Simulation summary

We ran rigid-ion Morse (force field) on SnGeSi2O8 [Imm2] and found that its unit cell volume is 228.9 Å³, its number of formula units Z is 2 and its volume per atom is 9.538 Å³.
We ran DFT (r2SCAN) on AlTi [P-6m2] and found that its volume of the conventional unit cell is 33.01 Å³ and its number of formula units Z is 1.
When Pt3Co2Si10 [I4/mmm] is calculated with DFT (r2SCAN), the conventional cell volume is 433.0 Å³ and the number of formula units Z is 2.
When InCu [Pm-3m] is calculated with MACE-MPA-0 (machine-learned potential), the unit cell volume is 35.57 Å³ and the number of atoms in the cell is 2.
When Pd2Ca2Ge [Fdd2] is calculated with CHGNet 0.3.0 (machine-learned potential), the unit cell volume (40 atoms) is 870.8 Å³.
When CrRe2O9 [P4/mmm] is calculated with DFT (PBE), the unit-cell volume (Z = 1) is 155.0 Å³ and the volume per atom is 12.91 Å³.
We ran DFT (PBEsol) on Al3CuCa2 [P6_3/mmc] and found that its volume of the conventional unit cell is 236.5 Å³ and its number of formula units Z is 2.
When Ca2SSe [P4/mmm] is calculated with DFT (LDA), the unit-cell volume is 92.11 Å³ and the number of formula units Z is 1.
We ran MS-PBEl on Zn2Hg2CdSe5 [R3m] and found that its unit cell volume (hexagonal axes, 30 atoms) is 811.0 Å³.
We ran DFT (PBEsol) on HfSn2TiO8 [P-1] and found that its unit cell volume is 141.6 Å³, its number of atoms in the cell is 12 and its volume per atom is 11.80 Å³.
When 2H-SnS2 is calculated with PET-OMAD-S+D3(BJ) (machine-learned potential), the conventional cell volume (3 atoms) is 63.03 Å³.
When InAgSe2 [Fdd2] is calculated with DFT (r2SCAN), the cell volume V is 898.2 Å³ and the number of atoms in the cell is 32.
We ran DFT (r2SCAN) on ZrNiO3 [R-3] and found that its unit-cell volume (hexagonal axes) is 340.5 Å³, its number of formula units Z is 6 and its volume per atom is 11.35 Å³.
We ran PET-OMat-S (machine-learned potential) on alpha-HgNa and found that its volume of the conventional unit cell (16 atoms) is 424.9 Å³.
We ran MACE-MPA-0 (machine-learned potential) on Cu4Hg2SiGeS4Se4 [P1] and found that its unit-cell volume (16 atoms) is 350.7 Å³.
We ran DFT (PBEsol) on Ir2Si3Ge [Pm] and found that its unit cell volume (6 atoms) is 94.47 Å³.
When PtMn2S6 [C2/m] is calculated with r2SCAN+rVV10, the unit-cell volume is 343.8 Å³ and the number of atoms in the cell is 18.
We ran hybrid DFT (HSE06) on GaZnZrHf [F222] and found that its unit-cell volume (16 atoms) is 293.8 Å³ and its volume per atom is 18.36 Å³.
When cubic Laves phase Mo2Hf is calculated with RPBE, the cell volume V is 441.8 Å³, the number of formula units Z is 8 and the volume per atom is 18.41 Å³.
When Sr2MnGaS5 [P1] is calculated with DFT (r2SCAN), the conventional cell volume (36 atoms) is 810.0 Å³.
When TaC [P6_3/mmc] is calculated with DFT (r2SCAN), the volume of the conventional unit cell is 52.15 Å³ and the number of atoms in the cell is 4.
We ran PET-MAD-S 1.6 (machine-learned potential) on HfTi3Si4 [Pmm2] and found that its cell volume (8 atoms) is 123.5 Å³.
When spinel Al2CdO4 is calculated with r2SCAN+rVV10, the cell volume (56 atoms) is 583.5 Å³.
When cubic Ir2CuS4 is calculated with DFT (r2SCAN), the cell volume V (56 atoms) is 957.6 Å³ and the volume per atom is 17.10 Å³.